{"formula": "rhombohedral ordered GeTe0.75Se0.25", "sg": "No. 160", "case": "Se on the Te site (Se_Te), growth conditions most conducive to defect formation", "xc": "r2SCAN+rVV10 with HSE06 band edges", "formation energy E_f of the defect with charge 0 for a Fermi level at the top of the valence band [eV]": 0.21, "formation energy E_f of the defect with charge -1 for a Fermi level at the top of the valence band [eV]": 1.09, "formation energy E_f of the defect with charge -2 for a Fermi level at the top of the valence band [eV]": 1.38}
{"formula": "tetragonal BiIn2Sb(110) surface", "sg": "No. 122", "case": "terminated by BiIn2Sb over BiIn2Sb", "xc": "r2SCAN+rVV10", "displacement of surface indium atoms away from the middle of the slab [angstrom]": -0.59, "displacement of surface bismuth atoms away from the middle of the slab [angstrom]": 0.36, "displacement of surface antimony atoms away from the middle of the slab [angstrom]": 0.29}
{"formula": "orthorhombic ordered Cd0.75Zn0.25Se", "sg": "No. 38", "case": "strained +1.2% in shear between [010] and [100]", "xc": "r2SCANh", "calculated band gap [eV]": 1.65}
{"formula": "orthorhombic In3Ni5RhSn3", "sg": "No. 25", "case": "Ga substituting for Sn (Ga_Sn) (next to 3 In, 4 Ni and 2 Rh), 1 out of 6", "xc": "r²SCAN", "unit cell dimension a [angstrom]": 4.350, "unit-cell parameter b [angstrom]": 5.209, "unit-cell edge length c [angstrom]": 9.094, "average bond length at the dopant site (9 nearest neighbors) [angstrom]": 2.746, "relative change in volume per atom [%]": -1.482}
{"formula": "rock-salt CaSe", "sg": "Fm-3m", "xc": "HSE06+D3", "calculated band gap [eV]": 2.86, "expt.": "band gap = 3.85 eV (NaCl type, single crystal, 2 K, indirect, X conduction band to Γ valence band)"}
{"formula": "Pd3S", "sg": "Cmcm", "case": "-1% biaxial strain in the (010) plane", "xc": "MACE-MPA-0 (machine-learned potential)", "volume per atom [Å³ per atom]": 15.8}
{"formula": "Ti3Pt2Au", "sg": "P4/mmm", "xc": "r²SCAN", "elastic stiffness constant C11 [GPa]": 322, "elastic stiffness constant C12 [GPa]": 86.9, "elastic stiffness constant C13 [GPa]": 144, "elastic stiffness constant C33 [GPa]": 295, "elastic stiffness constant C44 [GPa]": 103, "elastic stiffness constant C66 [GPa]": 44.3}
{"formula": "monoclinic CsHPSe3", "sg": "No. 12", "xc": "r2SCAN+rVV10", "H-site Vzz [×10²¹ V/m²]": 0.35, "asymmetry parameter of the electric field gradient at H": 0.23, "magnitude of the H quadrupole coupling constant [MHz]": 0.024, "highest pure quadrupole resonance frequency of hydrogen [MHz]": 0.019}
{"formula": "ScNbNi2Sn2", "sg": "R3m", "xc": "r²SCAN", "effective mass of electrons [m_0]": 0.84}
{"formula": "La2Ni3", "sg": "Immm", "xc": "r²SCAN", "net magnetization [Bohr magnetons per atom]": 0.00}
{"formula": "Cu2NiO4", "sg": "C2/c", "case": "at 600 K", "xc": "r2SCAN+U", "lattice thermal conductivity along the a axis within a single 100 nm grain [W/m-K]": 2.9, "intragranular κ_lat along the b axis (grain size 100 nm) [W/m-K]": 3.5, "intragrain lattice thermal conductivity along c for a grain size of 100 nm [W/m-K]": 2.9}
{"formula": "monoclinic HfO2", "sg": "P21/c", "case": "Sn on Hf's site next to Ta on Hf's site", "xc": "HSE06", "ε(+1/−1) − Ev [eV]": 4.29, "Ec − ε(+1/−1) [eV]": 1.40}